DFT results

Compound, Space group, Theory, Colour CIELAB (L*), Colour CIELAB (a*), Colour CIELAB (b*), Colour CIELAB (C*)
La2RuAu, "P4/mmm, no. 123", DFT (r2SCAN), 79, -3, 2, 4
Mg2Pd3Sn3, "P63/mcm, no. 193", DFT (r2SCAN), 85, -2, 2, 3
CaTiIr2Al, "I-4m2, no. 119", DFT (r2SCAN), 74, 4, -3, 5
Sr2Pt3AuBi4, "P-4m2, no. 115", r²SCAN+rVV10, 76, 4, 8, 9